DFT results

TaNi₃S₄ (space group #215); r2SCAN; energy above hull: 104 meV/atom; cohesive energy: 4.86 eV/atom; states at Fermi level: 0.32 per eV per atom; unenhanced Sommerfeld coefficient: 6.08 mJ/(mol K²); density: 5.27 g/cm³; formation energy with spin-orbit coupling: -0.638 eV/atom
ScTiO (space group P4/nmm), (110) surface, 8.9 Å film; PBEsol+DMFT; electronic heat capacity coefficient γ: 7.782 mJ/(mol K²)
Ba₂Au₆AlSi (space group #71); r2SCAN; energy above hull: 72 meV/atom; cohesive energy: 3.88 eV/atom; states at Fermi level: 0.30 per eV per atom; unenhanced Sommerfeld coefficient: 7.0 mJ/(mol K²); density: 10.24 g/cm³; formation energy with spin-orbit coupling: -0.581 eV/atom
MgPd₂Ag₆ (space group #12); r2SCAN; energy above hull: 35 meV/atom; cohesive energy: 3.18 eV/atom; states at Fermi level: 0.27 per eV per atom; unenhanced Sommerfeld coefficient: 5.67 mJ/(mol K²); density: 9.80 g/cm³
zircon scandium vanadate (ScVO4); r2SCAN; lowest optical phonon at the zone centre (negative if imaginary): 103.4 cm⁻¹; mean linear thermal expansion coefficient at 300 K: 5.236 10⁻⁶/K; mean Grüneisen parameter at 300 K: 1.000; heat capacity at constant pressure at 300 K: 109.80 J/(mol K); entropy at 298.15 K: 107.46 J/(mol K) [experiment: linear thermal expansion coefficient 12.95 10⁻⁶/K (zircon, along c, 293 to 1473 K, high-temperature XRD)]
ZrNb₂Ga₄ (space group #139); r2SCAN; energy above hull: 10 meV/atom; cohesive energy: 4.78 eV/atom; states at Fermi level: 0.21 per eV per atom; unenhanced Sommerfeld coefficient: 3.43 mJ/(mol K²); density: 7.73 g/cm³
FeAlSi (space group #70); r²SCAN+DMFT at 600 K with a fixed double counting; magnetic ions' share of the states at the poorer edge of the gap by DMFT, taken as 0 if there is no gap or a wide band sets it: 0.00 %; electronic heat capacity coefficient by DMFT: 15 mJ/(mol K²)
MgNiPtIn (space group P4/mmm); PBEsol+DMFT; electronic heat capacity coefficient γ: 4.100 mJ/(mol K²)
Sc₂Rh₄GeSi (space group #38); r2SCAN; energy above hull: 71 meV/atom; cohesive energy: 5.75 eV/atom; states at Fermi level: 0.45 per eV per atom; unenhanced Sommerfeld coefficient: 8.48 mJ/(mol K²); density: 8.23 g/cm³
Zr2Ni6Si (space group C2/m); r2SCAN; energy above hull: 19 meV/atom; cohesive energy: 5.46 eV/atom; states at Fermi level: 0.68 per eV per atom; unenhanced Sommerfeld coefficient: 14.40 mJ/(mol K²); density: 8.15 g/cm³
Ti5MoN6 (space group P-62m); PBEsol+DMFT; electronic heat capacity coefficient γ: 35.40 mJ/(mol K²)
silver hexacyanocobaltate (Ag3Co(CN)6) (space group #162); r2SCAN; isochoric heat capacity (50 K): 93 J/(mol K); isochoric heat capacity (100 K): 157 J/(mol K); isochoric heat capacity (200 K): 242 J/(mol K); isochoric heat capacity (298 K): 286 J/(mol K); isochoric heat capacity (600 K): 338 J/(mol K); isochoric heat capacity (1000 K): 365 J/(mol K)
LaRhAuGe2 (space group P4/nmm); r2SCAN; energy above hull: 0.0 meV/atom; cohesive energy: 4.94 eV/atom; states at Fermi level: 0.45 per eV per atom; unenhanced Sommerfeld coefficient: 5.35 mJ/(mol K²); density: 9.80 g/cm³; formation energy with spin-orbit coupling: -0.832 eV/atom
MgAl2GeN4 (space group I-42m); r2SCAN; isochoric heat capacity (50 K): 5.6 J/(mol K); isochoric heat capacity (100 K): 30.4 J/(mol K); isochoric heat capacity (200 K): 86.4 J/(mol K); isochoric heat capacity (298 K): 127.2 J/(mol K); isochoric heat capacity (600 K): 176.0 J/(mol K); isochoric heat capacity (1000 K): 190.4 J/(mol K)
strontium hexaboride (SrB6) (space group #221); r2SCAN; isochoric heat capacity (50 K): 11.2 J/(mol K); isochoric heat capacity (100 K): 28.0 J/(mol K); isochoric heat capacity (200 K): 62.3 J/(mol K); isochoric heat capacity (298 K): 92.4 J/(mol K); isochoric heat capacity (600 K): 142.1 J/(mol K); isochoric heat capacity (1000 K): 161.0 J/(mol K)
Ni₈Co₃Sn(PO₄)₈ (space group #1); a learned potential, harmonic, at constant volume, on a structure that the potential relaxed and DFT didn't; harmonic heat capacity at 298 K by a learned potential: 868 J/(mol K)